Task: estimate the r²SCAN result for pyrochlore Ca<sub>2</sub>Ru<sub>2</sub>O<sub>7</sub>.
Answer: volume of the conventional unit cell (88 atoms) 1060 Å³

Q: What does PET-OMAD-S (machine-learned potential) give for B3AlN2Sb2 [Pmm2]?
A: The volume of the conventional unit cell (Z = 1) is 110.6 Å³.

Q: What does r2SCAN+D4 give for HgO<sub>2</sub> (mercury oxide) [Pbca]?
A: The volume of the conventional unit cell is 177.7 Å³ and the number of formula units Z is 4.

Task: estimate the PET-OMat-S (machine-learned potential) result for EuGe<sub>2</sub> (europium germanide) [I4/mmm].
Answer: volume of the conventional unit cell 159.4 Å³ and number of atoms in the cell 6

Task: estimate the r²SCAN result for Bi<sub>2</sub>ZnO<sub>6</sub> (bismuth zinc oxide) [P4<sub>2</sub>/mnm].
Answer: volume of the conventional unit cell 230.4 Å³ and number of atoms in the cell 18

Task: estimate the r²SCAN result for B4 K1 O6 [R-3].
Answer: volume of the conventional unit cell (hexagonal axes, Z = 6) 728.0 Å³

Q: What does PBEsol give for Mg<sub>2</sub>Au<sub>2</sub>Ag<sub>3</sub> intermetallic [C2/m]?
A: The volume of the conventional unit cell is 237.6 Å³ and the number of atoms in the cell is 14.

Q: What does Stillinger-Weber (force field) give for S4 Se1 Te1 Zn6 [P3m1]?
A: The volume of the conventional unit cell (Z = 1) is 264.3 Å³.

Q: What does PET-OMat-S (machine-learned potential) give for ZrTi<sub>3</sub>Si<sub>4</sub> (zirconium titanium silicide) [Pmm2]?
A: The volume of the conventional unit cell (8 atoms) is 125.9 Å³ and the volume per atom is 15.74 Å³.

Q: What does TM give for double perovskite La<sub>2</sub>ZnPtO<sub>6</sub>?
A: The volume of the conventional unit cell (20 atoms) is 253.0 Å³.

Q: What does TPSS give for YTh intermetallic [P4/mmm]?
A: The volume of the conventional unit cell (2 atoms) is 63.61 Å³.

Task: estimate the r2SCAN+rVV10 result for As3 Au1 Te4 Y8 [R-3m].
Answer: volume of the conventional unit cell (hexagonal axes, Z = 3) 1293 Å³

Task: estimate the r²SCAN result for Mg2ScO3 [Immm].
Answer: volume of the conventional unit cell 120.8 Å³, number of formula units Z 2 and volume per atom 10.07 Å³

Task: estimate the r²SCAN result for Co1 Ge1 Ni3 Si1 [P3m1].
Answer: volume of the conventional unit cell 65.86 Å³ and number of atoms in the cell 6

Task: estimate the r²SCAN result for V9CON7 [P-6m2].
Answer: volume of the conventional unit cell (18 atoms) 154.3 Å³ and volume per atom 8.570 Å³

Task: estimate the PBEsol result for BaPbO<sub>3</sub> (barium lead oxide) [R3m].
Answer: volume of the conventional unit cell (hexagonal axes, Z = 3) 236.0 Å³